Computed values

r2SCAN+rVV10 run on cubic potassium magnesium fluoride (110) on a cubic lanthanum aluminate (110) substrate, coincidence cell 3 finished: work of separation = 2.55 J/m², shortest distance across = 1.91 Å, interface dipole = 0.0312 eV
r2SCAN run on ZrGe2 (Cmcm), at 300 K finished: median free path (heat carriers) = 24 nm, median speed (heat carriers) = 2.6 km/s, median lifetime (heat carriers) = 10 ps
r2SCAN+rVV10 run on NH4Gd(C2O4)2·H2O (P2/c, monoclinic) finished: energy above hull = 41 meV/atom, cohesive energy = 5.19 eV/atom, density = 2.82 g/cm³
r2SCAN run on Zn2Pd3Y (P6/mmm, hexagonal) finished: field gradient Vzz (Y) = 2.14 ×10²¹ V/m², field gradient's asymmetry (Y) = 0.00, field gradient Vzz (Pd) = -9.21 ×10²¹ V/m², field gradient's asymmetry (Pd) = 0.25, quadrupole coupling size (Pd) = 147 MHz, highest NQR line (Pd) = 43.5 MHz
r2SCAN run on PbCdNa2 (F-43m, cubic) finished: wavelength (dip in reflectance) = 410 nm, reflectance (dip in reflectance) = 58 %
r2SCAN run on D022 VPt3 (I4/mmm), (001) surface finished: surface energy = 2.02 J/m²
r2SCAN run on Co8ZrYB2 (Cmmm, orthorhombic) finished: states at the Fermi level = 0.80 per eV per atom
r2SCAN+rVV10 shifted to the HSE06 gap run on C26H16N2S2 (P-1) finished: calculated onset above band gap = 0.00 eV, onset of direct absorption at 10 per μm = 2.19 eV, direct absorption at 589 nm = 0.00 per μm, efficiency of an ideal solar cell 0.5 μm thick by direct absorption = 18.8 %
r2SCAN run on IrNi2Cr (P4/mmm, tetragonal) finished: width of hyperbolic range = 0.00 eV, mean interband ε2 from 800 to 2500 nm = 51
r2SCAN+SOC run on Au2Nb3Ta5 (Amm2, orthorhombic) (remark: doubtful: it includes the strain energy of another functional's geometry) finished: formation energy = -0.08 eV per atom
HSE06 run on Re2Zn5N8 (P-4, tetragonal) finished: formation energy = 0.00 eV per atom
r2SCAN run on Ga3Ir on amorphous HfO2 (remark: a learned potential made the glass) finished: work function of the parted electrode = 4.197 eV, unrelaxed work of separation = 0.966 J/m²